DFT results

## cubic YP(100) on top of hexagonal InN(10$\bar{1}$0)
r²SCAN+rVV10 results
remark: this method failed a lab check: work of separation
ideal work of separation: 1.25 J m-2

## tetragonal ZnSnP$_2$(110) on top of cubic ScPdSb(110)
r²SCAN+rVV10 results
ideal work of separation: 1.42 J m-2
d$_{min}$ (film–substrate): 2.49 Å
potential step due to the interface dipole: 0.88 eV

## chalcopyrite AgGaTe$_2$(110) on top of chalcopyrite-type ZnSnSb$_2$(110)
r²SCAN+rVV10 results
work of separation W$_{sep}$: 1.02 J m-2
closest approach of atoms across the junction: 2.63 Å
interface dipole barrier: 0.10 eV

## P4/nmm CuMnAs(001) on F-43m LiAlGe(100)
r²SCAN+rVV10 results
remark: this method failed a lab check: work of separation
ideal work of separation: 2.32 J m-2

## P42/mnm RuO2(100) on Pm-3m CsPbCl3(110)
r²SCAN+rVV10 results
remark: this method failed a lab check: work of separation
ideal work of separation: 0.858 J m-2

## P63/mmc LaSeF(10-10) on Pm-3m BaSnO3(100)
r²SCAN+rVV10 results
ideal work of separation: 0.820 J m-2
d$_{min}$ (film–substrate): 2.43 Å
potential step due to the interface dipole: 1.50 eV

## Bi(0001) on CaSnO3(001) (orthorhombic perovskite structure)
r²SCAN+rVV10 results
remark: this method failed a lab check: a work of adhesion's change between two substrates
ideal work of separation: 0.470 J m-2
adhesion energy W$_{ad}$ (capped at twice the metal's surface energy): 0.470 J m-2

## monoclinic Cu$_2$GeS$_3$(010) on top of B1 MgO(100)
r²SCAN+rVV10 results
ideal work of separation: 0.46 J m-2
d$_{min}$ (film–substrate): 1.86 Å
potential step due to the interface dipole: 1.54 eV

## Fm-3m ZrN(100) on F-43m ZnS(100), fit 2
r²SCAN+rVV10 results
remark: this method failed a lab check: work of separation
ideal work of separation: 1.09 J m-2

## P63/mmc Ti(10-10) on P4/mmm TaRu(101)
r²SCAN+rVV10 results
ideal work of separation: 5.58 J m-2
d$_{min}$ (film–substrate): 2.59 Å
contact potential difference V$_{CPD}$: -0.67 eV

## hexagonal WN(10$\bar{1}$0) on top of monoclinic ZrO$_2$(110)
r²SCAN+rVV10 results
remark: this method failed a lab check: work of separation
ideal work of separation: 1.59 J m-2

## NaCl-type KH(100) on top of cubic BaSnO$_3$(100), coincidence cell 3
r²SCAN+rVV10 results
ideal work of separation: 1.99 J m-2
d$_{min}$ (film–substrate): 1.87 Å
potential step due to the interface dipole: -2.50 eV

## monoclinic Y$_2$MoO$_6$(100) on top of tetragonal Sr$_2$ZnN$_2$(001)
r²SCAN+rVV10 results
ideal work of separation: 1.32 J m-2
d$_{min}$ (film–substrate): 2.42 Å
potential step due to the interface dipole: 2.30 eV

## cubic HfB$_{12}$(100) on top of rhombohedral Sb$_2$Te$_3$(0001)
r²SCAN+rVV10 results
remark: this method failed a lab check: work of separation
ideal work of separation: 0.921 J m-2

## tetragonal CuAlSe$_2$(103) on top of palmierite-type Sr$_3$V$_2$O$_8$(01$\bar{1}$5)
r²SCAN+rVV10 results
ideal work of separation: 1.34 J m-2
d$_{min}$ (film–substrate): 1.80 Å
potential step due to the interface dipole: 2.38 eV

## P-6m2 WN(10-12) on P63cm YInO3(10-10)
r²SCAN+rVV10 results
remark: this method failed a lab check: work of separation
ideal work of separation: 2.87 J m-2

## 6H SiC(0001)B on top of orthorhombic Zn$_2$SnO$_4$(101) [spinel (111)]
r²SCAN+rVV10 results
ideal work of separation: 2.88 J m-2
d$_{min}$ (film–substrate): 1.68 Å
potential step due to the interface dipole: 1.93 eV

## rhombohedral Ti$_5$Al$_2$C$_3$(0001) on top of orthorhombic Bi$_2$S$_3$(100)
r²SCAN+rVV10 results
remark: this method failed a lab check: work of separation
ideal work of separation: 3.06 J m-2

## Pnma YF3(010) on Cmce KO(010), fit 2
r²SCAN+rVV10 results
ideal work of separation: 0.262 J m-2
d$_{min}$ (film–substrate): 2.53 Å
potential step due to the interface dipole: 0.675 eV

## Pm-3m LaZn(100) on Pm-3m FeCo(110)
r²SCAN+rVV10 results
ideal work of separation: 3.11 J m-2
d$_{min}$ (film–substrate): 2.38 Å
contact potential difference V$_{CPD}$: -0.931 eV

## trigonal HfS$_2$(0001) on top of rhombohedral Sr$_2$NBr(10$\bar{1}$4)
r²SCAN+rVV10 results
ideal work of separation: 0.543 J m-2
d$_{min}$ (film–substrate): 2.99 Å
potential step due to the interface dipole: 2.05 eV

## cubic GaAs(111)B on top of trigonal La$_2$O$_3$(0001)
r²SCAN+rVV10 results
ideal work of separation: 0.943 J m-2
d$_{min}$ (film–substrate): 1.82 Å
potential step due to the interface dipole: 0.998 eV

## F-43m AlP(110) on C2/c Y2GeO5(20-1)
r²SCAN+rVV10 results
ideal work of separation: 1.21 J m-2
d$_{min}$ (film–substrate): 1.73 Å
potential step due to the interface dipole: 0.83 eV

## hexagonal MgB$_2$(10$\bar{1}$1) on top of cubic Y$_2$O$_3$(110)
r²SCAN+rVV10 results
remark: this method failed a lab check: work of separation
ideal work of separation: 1.31 J m-2